Ca8N4S (F-43m) by r2SCAN meta-GGA → isochoric heat capacity (50 K) 49 J/(mol K), isochoric heat capacity (100 K) 143 J/(mol K), isochoric heat capacity (200 K) 247 J/(mol K), isochoric heat capacity (298 K) 285 J/(mol K), isochoric heat capacity (600 K) 313 J/(mol K), isochoric heat capacity (1000 K) 320 J/(mol K)
tetragonal CaP2Pd2 (I4/mmm) by r2SCAN meta-GGA → isochoric heat capacity (50 K) 37.0 J/(mol K), isochoric heat capacity (100 K) 75.5 J/(mol K), isochoric heat capacity (200 K) 106.0 J/(mol K), isochoric heat capacity (298 K) 115.5 J/(mol K), isochoric heat capacity (600 K) 122.0 J/(mol K), isochoric heat capacity (1000 K) 124.0 J/(mol K)
Hf3NbC2As2 (P3m1) by r2SCAN meta-GGA → energy above hull 17 meV/atom, cohesive energy 6.83 eV/atom, states at Fermi level 0.43 per eV per atom, unenhanced Sommerfeld coefficient 8.08 mJ/(mol K²), density 10.82 g/cm³, formation energy with spin-orbit coupling -1.023 eV/atom
Rh3Se4 (C2/m) by r2SCAN meta-GGA → energy above hull 38 meV/atom, cohesive energy 4.23 eV/atom, states at Fermi level 0.36 per eV per atom, unenhanced Sommerfeld coefficient 5.88 mJ/(mol K²), density 7.96 g/cm³